DFT results

crystal	symmetry	theory	result
orthorhombic HfTa2Sb	#63	DFT (r2SCAN)	abs(CQ) for Sb 38.1 MHz; highest ν_NQR(Sb) 11.3 MHz
orthorhombic ScCo2Al10	#63	DFT (r2SCAN)	abs(CQ) for Co 8.44 MHz; highest ν_NQR(Co) 1.74 MHz
tetragonal Ca2MgPd3Al4	#115	DFT (r2SCAN)	abs(CQ) for Mg 0.841 MHz; highest ν_NQR(Mg) 0.252 MHz
hexagonal Sr3IrN3	#176	DFT (r2SCAN)	abs(CQ) for N 1.77 MHz; highest ν_NQR(N) 1.41 MHz
monoclinic Mg2Ni2In	#15	DFT (r2SCAN)	abs(CQ) for Ni 4.95 MHz; highest ν_NQR(Ni) 2.58 MHz; principal component of the electric field gradient at the indium site -14.9 ×10²¹ V/m²; electric field gradient asymmetry η at the indium nucleus 0.24; abs(CQ) for In 279 MHz; highest ν_NQR(In) 46.2 MHz
CuReO4	I41cd	DFT (r2SCAN)	abs(CQ) for Re 204 MHz; highest ν_NQR(Re) 60.4 MHz
monoclinic Y8PdGa2	#12	DFT (r2SCAN)	abs(CQ) for Ga 13.6 MHz; highest ν_NQR(Ga) 6.82 MHz
trigonal TlVSbI6	#149	r2SCAN+U+rVV10	abs(CQ) for I 556 MHz; highest ν_NQR(I) 150 MHz